r2SCAN+SOC gives electrons in CuHg2AlSe4 in I-4 (remark: The undoped crystal's own electrons and holes change the coefficient by 10 μV/K or more up to 10¹⁸ per cm³ at 600 K and up to 10¹⁹ at 900 K, and the second set's often at heavier doping and lower temperature too. Those values hang on the gap, and on giving electrons and holes the same relaxation time. r2SCAN usually makes a gap too narrow. HSE06 gives these bands a gap of 0.82 eV) a highest power factor over relaxation time (with a coefficient of at least 100 microvolt per K, 600 K) of 2.1 ×10¹⁰ W/(m K² s) and a highest power factor over relaxation time (with a coefficient of at least 100 microvolt per K, 900 K) of 4.1 ×10¹⁰ W/(m K² s).
r2SCAN+SOC gives holes in YSnF7 in P21/c (remark: The holes are so heavy that they may hop rather than move in bands, which the calculation assumes) a highest power factor over relaxation time (300 K) of 2.1 ×10¹⁰ W/(m K² s), a highest power factor over relaxation time (600 K) of 2.0 ×10¹⁰ W/(m K² s) and a highest power factor over relaxation time (900 K) of 2.3 ×10¹⁰ W/(m K² s).
r2SCAN+SOC gives electron carriers in calcium zinc oxysulfide in P63mc, No. 186 a highest power factor over relaxation time (300 K) of 2.2 ×10¹⁰ W/(m K² s), a highest power factor over relaxation time (600 K) of 6.0 ×10¹⁰ W/(m K² s) and a highest power factor over relaxation time (900 K) of 11 ×10¹⁰ W/(m K² s).
HSE06+SOC gives electron carriers in Au2 Ca1 O16 S4 in C2/m, No. 12 (remark: The electrons are so heavy that they may hop rather than move in bands, which the calculation assumes) a highest power factor over relaxation time (300 K) of 2.6 ×10¹⁰ W/(m K² s), a highest power factor over relaxation time (600 K) of 2.8 ×10¹⁰ W/(m K² s) and a highest power factor over relaxation time (900 K) of 3.4 ×10¹⁰ W/(m K² s).
r2SCAN+SOC predicts that electron carriers in Mg2 O4 Zr1 in C2/m, No. 12 has a highest power factor over relaxation time (with a coefficient of at least 100 microvolt per K, 300 K) of 5.1 ×10¹⁰ W/(m K² s).
HSE06+SOC predicts that electron carriers in F1 Sb1 Sr1 Zn1 in P4/nmm, No. 129 has a highest power factor over relaxation time (300 K) of 5.3 ×10¹⁰ W/(m K² s), a highest power factor over relaxation time (600 K) of 11 ×10¹⁰ W/(m K² s) and a highest power factor over relaxation time (900 K) of 15 ×10¹⁰ W/(m K² s).
r2SCAN+SOC predicts that electron carriers in Sn2 Te5 in C2/m, No. 12 (remark: The undoped crystal's own electrons and holes change the coefficient by 10 μV/K or more up to 10¹⁸ per cm³ at 300 K, up to 10¹⁹ at 600 K and up to 10²⁰ at 900 K, and the second set's often at heavier doping and lower temperature too. Those values, of which some even have their sign reversed, hang on the gap, and on giving electrons and holes the same relaxation time. r2SCAN usually makes a gap too narrow. HSE06 gives these bands a gap of 0.32 eV) has a highest power factor over relaxation time (300 K) of 17 ×10¹⁰ W/(m K² s), a highest power factor over relaxation time (600 K) of 39 ×10¹⁰ W/(m K² s) and a highest power factor over relaxation time (900 K) of 54 ×10¹⁰ W/(m K² s).
HSE06 hybrid DFT gives holes in scheelite samarium vanadate a highest power factor over relaxation time (300 K) of 24 ×10¹⁰ W/(m K² s), a highest power factor over relaxation time (600 K) of 40 ×10¹⁰ W/(m K² s) and a highest power factor over relaxation time (900 K) of 45 ×10¹⁰ W/(m K² s).
HSE06 hybrid DFT gives electron carriers in monoclinic praseodymium niobate a highest power factor over relaxation time (300 K) of 15 ×10¹⁰ W/(m K² s), a highest power factor over relaxation time (600 K) of 35 ×10¹⁰ W/(m K² s) and a highest power factor over relaxation time (900 K) of 46 ×10¹⁰ W/(m K² s).
r2SCAN+SOC gives holes in KNaTeO3·3H2O in P31c, No. 159 a highest power factor over relaxation time (300 K) of 15 ×10¹⁰ W/(m K² s), a highest power factor over relaxation time (600 K) of 20 ×10¹⁰ W/(m K² s) and a highest power factor over relaxation time (900 K) of 22 ×10¹⁰ W/(m K² s).
r2SCAN+SOC gives holes in ordered Mg0.5Cd0.25Zn0.25O in I-42m, No. 121 a highest power factor over relaxation time (300 K) of 16 ×10¹⁰ W/(m K² s), a highest power factor over relaxation time (600 K) of 37 ×10¹⁰ W/(m K² s) and a highest power factor over relaxation time (900 K) of 46 ×10¹⁰ W/(m K² s).
HSE06+SOC predicts that electron carriers in Cl1 La1 Te1 in P4/nmm, No. 129 has a highest power factor over relaxation time (300 K) of 2.9 ×10¹⁰ W/(m K² s), a highest power factor over relaxation time (600 K) of 7.9 ×10¹⁰ W/(m K² s) and a highest power factor over relaxation time (900 K) of 14 ×10¹⁰ W/(m K² s).
r2SCAN+SOC gives electron carriers in Hg1 O3 V1 in P-1, No. 2 a highest power factor over relaxation time (300 K) of 9.9 ×10¹⁰ W/(m K² s), a highest power factor over relaxation time (600 K) of 19 ×10¹⁰ W/(m K² s) and a highest power factor over relaxation time (900 K) of 23 ×10¹⁰ W/(m K² s).
HSE06+SOC predicts that electron carriers in cubic silver niobate has a highest power factor over relaxation time (300 K) of 30 ×10¹⁰ W/(m K² s), a highest power factor over relaxation time (600 K) of 73 ×10¹⁰ W/(m K² s) and a highest power factor over relaxation time (900 K) of 110 ×10¹⁰ W/(m K² s).
HSE06+SOC predicts that holes in Sn2P2S6 in P21/c has a highest power factor over relaxation time (300 K) of 14 ×10¹⁰ W/(m K² s), a highest power factor over relaxation time (600 K) of 28 ×10¹⁰ W/(m K² s) and a highest power factor over relaxation time (900 K) of 34 ×10¹⁰ W/(m K² s).
r2SCAN+SOC gives electron carriers in Ba1 La2 O10 Ti3 in Cmcm, No. 63 a highest power factor over relaxation time (300 K) of 4.1 ×10¹⁰ W/(m K² s), a highest power factor over relaxation time (600 K) of 8.4 ×10¹⁰ W/(m K² s) and a highest power factor over relaxation time (900 K) of 14 ×10¹⁰ W/(m K² s).
r2SCAN+SOC predicts that electron carriers in Ag4 O4 S1 Te1 in P213, No. 198 has a highest power factor over relaxation time (300 K) of 2.3 ×10¹⁰ W/(m K² s), a highest power factor over relaxation time (600 K) of 6.3 ×10¹⁰ W/(m K² s) and a highest power factor over relaxation time (900 K) of 11 ×10¹⁰ W/(m K² s).
HSE06+SOC predicts that holes in Cu1 In5 S4 Se4 in P-42m, No. 111 has a highest power factor over relaxation time (600 K) of 22 ×10¹⁰ W/(m K² s) and a highest power factor over relaxation time (900 K) of 24 ×10¹⁰ W/(m K² s).
HSE06+SOC gives electron carriers in Al1 As2 K1 O7 in P-1, No. 2 a highest power factor over relaxation time (300 K) of 2.9 ×10¹⁰ W/(m K² s), a highest power factor over relaxation time (600 K) of 7.9 ×10¹⁰ W/(m K² s) and a highest power factor over relaxation time (900 K) of 14 ×10¹⁰ W/(m K² s).
HSE06+SOC gives electron carriers in Al1 Nb3 O24 P6 in R3, No. 146 (remark: The electrons are so heavy that they may hop rather than move in bands, which the calculation assumes) a highest power factor over relaxation time (300 K) of 5.5 ×10¹⁰ W/(m K² s), a highest power factor over relaxation time (600 K) of 5.7 ×10¹⁰ W/(m K² s) and a highest power factor over relaxation time (900 K) of 5.7 ×10¹⁰ W/(m K² s).
HSE06 hybrid DFT predicts that electron carriers in P14 Sn1 Zn1 in Pnma, No. 62 has a highest power factor over relaxation time (300 K) of 18 ×10¹⁰ W/(m K² s), a highest power factor over relaxation time (600 K) of 32 ×10¹⁰ W/(m K² s) and a highest power factor over relaxation time (900 K) of 46 ×10¹⁰ W/(m K² s).
r2SCAN+SOC predicts that electron carriers in C2H3CuN4S in P21/c, No. 14 (remark: The electrons are so heavy that they may hop rather than move in bands, which the calculation assumes) has a highest power factor over relaxation time (300 K) of 7.6 ×10¹⁰ W/(m K² s), a highest power factor over relaxation time (600 K) of 9.2 ×10¹⁰ W/(m K² s) and a highest power factor over relaxation time (900 K) of 8.6 ×10¹⁰ W/(m K² s).
r2SCAN+SOC predicts that electron carriers in Ca1 F6 Pd1 in R-3, No. 148 (remark: The electrons are so heavy that they may hop rather than move in bands, which the calculation assumes) has a highest power factor over relaxation time (300 K) of 18 ×10¹⁰ W/(m K² s), a highest power factor over relaxation time (600 K) of 16 ×10¹⁰ W/(m K² s) and a highest power factor over relaxation time (900 K) of 12 ×10¹⁰ W/(m K² s).
HSE06+SOC gives electron carriers in Ba2 La1 O6 Ta1 in P21/c, No. 14 a highest power factor over relaxation time (with a coefficient of at least 100 microvolt per K, 300 K) of 13 ×10¹⁰ W/(m K² s).
r2SCAN+SOC gives holes in Ba4TeSe3 in Pmmm a highest power factor over relaxation time (300 K) of 10 ×10¹⁰ W/(m K² s), a highest power factor over relaxation time (600 K) of 28 ×10¹⁰ W/(m K² s) and a highest power factor over relaxation time (900 K) of 42 ×10¹⁰ W/(m K² s).
r2SCAN+SOC gives holes in Ba1 Cu1 S2 Se1 Y1 in Cmcm, No. 63 a highest power factor over relaxation time (300 K) of 8.7 ×10¹⁰ W/(m K² s), a highest power factor over relaxation time (600 K) of 21 ×10¹⁰ W/(m K² s) and a highest power factor over relaxation time (900 K) of 29 ×10¹⁰ W/(m K² s).
r2SCAN+SOC gives holes in pyrochlore lutetium titanate a highest power factor over relaxation time (300 K) of 30 ×10¹⁰ W/(m K² s), a highest power factor over relaxation time (600 K) of 49 ×10¹⁰ W/(m K² s) and a highest power factor over relaxation time (900 K) of 50 ×10¹⁰ W/(m K² s).
r2SCAN+SOC predicts that holes in F8 Ge1 Zn3 in Cm, No. 8 has a highest power factor over relaxation time (300 K) of 9.9 ×10¹⁰ W/(m K² s), a highest power factor over relaxation time (600 K) of 15 ×10¹⁰ W/(m K² s) and a highest power factor over relaxation time (900 K) of 18 ×10¹⁰ W/(m K² s).
r2SCAN+SOC gives electrons in Ca3SiN3F in C2/c a highest power factor over relaxation time (300 K) of 3.2 ×10¹⁰ W/(m K² s), a highest power factor over relaxation time (600 K) of 9.9 ×10¹⁰ W/(m K² s) and a highest power factor over relaxation time (900 K) of 18 ×10¹⁰ W/(m K² s).
HSE06 hybrid DFT gives electron carriers in melilite-type Ho2Be2SiO7 a highest power factor over relaxation time (300 K) of 3.0 ×10¹⁰ W/(m K² s), a highest power factor over relaxation time (600 K) of 8.0 ×10¹⁰ W/(m K² s) and a highest power factor over relaxation time (900 K) of 13 ×10¹⁰ W/(m K² s).
r2SCAN+SOC gives electron carriers in Ga3 Ge2 O14 Sb1 Sr3 in P321, No. 150 a highest power factor over relaxation time (300 K) of 2.6 ×10¹⁰ W/(m K² s), a highest power factor over relaxation time (600 K) of 7.1 ×10¹⁰ W/(m K² s) and a highest power factor over relaxation time (900 K) of 13 ×10¹⁰ W/(m K² s).
HSE06+SOC gives holes in cesium diuranate in C2/m, No. 12 a highest power factor over relaxation time (300 K) of 7.2 ×10¹⁰ W/(m K² s), a highest power factor over relaxation time (600 K) of 12 ×10¹⁰ W/(m K² s) and a highest power factor over relaxation time (900 K) of 15 ×10¹⁰ W/(m K² s).